Calculated properties

According to DFT-PBEsol, Ti2Al (Cmcm) has a conventional cell volume of 193.1 Å³ and a number of formula units Z of 4.
According to PBE+D3(BJ), AgAlCl$_4$ (P-1) has a cell volume V (6 atoms) of 134.7 Å³.
According to DFT-r2SCAN, VMo3 (Fm-3m) has a unit cell volume (Z = 4) of 240.9 Å³ and a volume per atom of 15.05 Å³.
According to DFT-r2SCAN, CrMnRh$_4$Al$_2$ (P4/mmm) has a unit cell volume (8 atoms) of 108.4 Å³.
According to PET-OMAD-S (machine-learned potential), Y$_2$PtAg (Amm2) has a unit-cell volume (8 atoms) of 179.2 Å³.
According to DFT-PBEsol, Li$_2$PbGeS$_4$ (I-42m) has a volume of the unit cell (16 atoms) of 324.2 Å³.
At the MACE-MPA-0 (machine-learned potential) level, Cd$_2$Ni$_5$Zn$_5$ (P-3m1) shows a unit cell volume (12 atoms) of 175.4 Å³ and a volume per atom of 14.61 Å³.
According to DFT-PBEsol, YGaN$_2$ (P3m1) has a cell volume (Z = 1) of 58.48 Å³.
At the optB88-vdW level, ordered Rb$_{0.5}$Li$_{0.5}$TaO$_3$ (Pmm2) shows a volume of the conventional unit cell (10 atoms) of 128.2 Å³ and a volume per atom of 12.82 Å³.
According to DFT (LDA), FeO (I-4m2) has a unit cell volume (Z = 2) of 40.79 Å³ and a volume per atom of 10.20 Å³.
At the DFT-PBE level, OsRuAl$_4$ (C2/m) shows a cell volume (Z = 2) of 168.6 Å³ and a volume per atom of 14.05 Å³.
At the rev-vdW-DF2 level, Sc$_3$InTe$_6$ (R3m) shows a cell volume V (hexagonal axes, 30 atoms) of 905.8 Å³ and a volume per atom of 30.19 Å³.
According to EAM (force field), FeAl$_6$ (Cmcm) has a volume of the unit cell (Z = 4) of 472.1 Å³ and a volume per atom of 16.86 Å³.
According to r²SCAN+rVV10, ordered Hg$_{0.5}$Cd$_{0.5}$SnSb$_2$ (I-4) has a volume of the unit cell of 549.8 Å³ and a number of atoms in the cell of 16.
According to r²SCAN+rVV10, LiPb$_3$InSe$_5$ (Cm) has a cell volume V (Z = 2) of 525.0 Å³.
According to DFT-r2SCAN, Ba$_2$Pt$_2$AgZn (P-4m2) has a cell volume V (Z = 1) of 152.9 Å³.
According to DFT-HSE06, CeHf7O16 (P1) has a volume of the conventional unit cell (24 atoms) of 274.8 Å³.
According to DFT (LDA), Sn$_2$BiAsSe$_2$S$_3$ (Cm) has a conventional cell volume (Z = 2) of 442.5 Å³.
At the DFT-PBEsol level, Ca$_3$WO$_6$ (P2$_1$/c) shows a conventional cell volume of 253.5 Å³ and a number of formula units Z of 2.
At the DFT-HSE06 level, RbN$_3$ (R-3m) shows a cell volume (hexagonal axes) of 288.4 Å³, a number of atoms in the cell of 12 and a volume per atom of 24.03 Å³.
According to DFT-PBEsol, NpCo$_2$ (Fd-3m) has a unit cell volume (24 atoms) of 305.1 Å³ and a volume per atom of 12.71 Å³.
At the DFT-r2SCAN level, BAl$_3$P$_4$ (Amm2) shows a volume of the conventional unit cell of 291.4 Å³ and a number of atoms in the cell of 16.
According to MACE-MPA-0 (machine-learned potential), AgCu$_2$Al (R3m) has a volume of the unit cell (hexagonal axes, Z = 3) of 173.7 Å³.
At the optB88-vdW level, LaIrPoO$_6$ (P312) shows a conventional cell volume of 135.2 Å³, a number of atoms in the cell of 9 and a volume per atom of 15.03 Å³.
According to DFT-r2SCAN, La12Zn5In (Immm) has a unit-cell volume (Z = 2) of 1124 Å³.
According to DFT-r2SCAN, Ag$_2$PdCl$_5$ (P-1) has a unit cell volume of 374.9 Å³ and a number of formula units Z of 2.
According to r²SCAN+rVV10, BaGd$_2$Te$_4$ (Pnma) has a unit-cell volume of 1006 Å³ and a number of formula units Z of 4.
At the DFT-PBEsol level, Bi$_4$Te (P-3m1) shows a unit-cell volume (15 atoms) of 501.8 Å³.
According to DFT-r2SCAN, Zr$_3$NbN$_2$ (Amm2) has a cell volume of 185.2 Å³, a number of formula units Z of 2 and a volume per atom of 15.43 Å³.
According to MACE-MPA-0 (machine-learned potential), Fe$_4$Al$_3$Ge (Im-3m) has a volume of the conventional unit cell (16 atoms) of 185.6 Å³.
According to DFT-r2SCAN, Fe$_5$Co$_4$Al (P4/nmm) has a volume of the conventional unit cell of 229.6 Å³ and a number of formula units Z of 2.
According to DFT-PBEsol, pyrite FeSe$_2$ has a unit cell volume of 184.4 Å³ and a number of atoms in the cell of 12.